Calculated properties

Ti₂FeCsO₆ (space group Immm) / r2SCAN+U+rVV10 / bulk modulus B 80 GPa
ZnZr₂Mg₂ (space group I4/mmm) / DFT (r2SCAN) / bulk modulus B 66 GPa
ordered Mn₃Ga₀.₅Al₀.₅ (space group P4/mmm) / DFT (r2SCAN) / bulk modulus B 83 GPa
C16 Zr2Ni (space group I4/mcm) / DFT (r2SCAN) / bulk modulus B 123 GPa [expt.: bulk modulus 119 GPa (CuAl2 (C16) type, extrapolated to 0 K)]
Ag₂Ni₇ (space group P-62m) / DFT-PBEsol / bulk modulus B 176 GPa
Au₄RhCa₅ (space group P4/mmm) / DFT (r2SCAN) / bulk modulus B 59 GPa
Zn3InAlO6 (space group R3m) / DFT (r2SCAN) / bulk modulus B 171 GPa
Cd₄Y (space group Pmma) / DFT-PBEsol / bulk modulus B 64 GPa
CaBi2SnO6 (space group R3) / HSE12 / bulk modulus B 58 GPa
BiSb3Se2Te4 (space group Pm) / rVV10 / bulk modulus B 35 GPa
Sr3Ni4As4 (space group Immm) / DFT (r2SCAN) / bulk modulus B 80 GPa
spinel Sc₂ZnS₄ / r2SCAN+rVV10 / bulk modulus B 85 GPa
NdK₂P₅O₁₅ (space group Cc) / DFT (r2SCAN) / bulk modulus B 52 GPa
PbGa₈As₆Te (space group F-43m) / DFT (r2SCAN) / bulk modulus B 60 GPa
anti-NiAs-type chromium(I) hydride / vdW-DF-cx / bulk modulus B 265 GPa [expt.: bulk modulus 248 GPa (298 K, DAC XRD compression)]
ordered Hf₀.₅Zr₀.₅Ir (space group Cmcm) / DFT (r2SCAN) / bulk modulus B 208 GPa
sursassite (Mn₂Al₃Si₃O₁₄H₃) / MS2 / bulk modulus B 144 GPa
VCdCuO₄ (space group Cmcm) / r2SCAN+U+rVV10 / bulk modulus B 124 GPa
Pr12In5As9 (space group P31m) / r2SCAN+rVV10 / bulk modulus B 68 GPa
AlMgLiF₆ (space group P312) / DFT (r2SCAN) / bulk modulus B 95 GPa
IrCaN (space group P4₂/mmc) / DFT (r2SCAN) / bulk modulus B 120 GPa
PtPd₈Ca₃ (space group R-3m) / DFT (r2SCAN) / bulk modulus B 122 GPa
ScSbTe₃ (space group Pnma) / r2SCAN+rVV10 / bulk modulus B 28 GPa
CoSn2O5 (space group Cmcm) / r2SCAN+U / bulk modulus B 162 GPa
NbSiP (space group P4/nmm) / DFT (r2SCAN) / bulk modulus B 174 GPa
LiCaAlF6 (space group P-31c) / RPBE / bulk modulus B 58 GPa
Ti₂ScLiO₆ (space group R3) / DFT (r2SCAN) / bulk modulus B 152 GPa
YCoW2O8 (space group P-1) / r2SCAN+U / bulk modulus B 158 GPa
FeLaGe₃ (space group I4mm) / DFT (r2SCAN) / bulk modulus B 85 GPa
Ag₅Zr₃ (space group P4/mmm) / DFT (r2SCAN) / bulk modulus B 102 GPa
Ba₂RbCsP₂ (space group P-4m2) / hybrid DFT (HSE06) / bulk modulus B 23 GPa
Ga₃CuPd₄Sr₂ (space group P-4m2) / DFT (r2SCAN) / bulk modulus B 89 GPa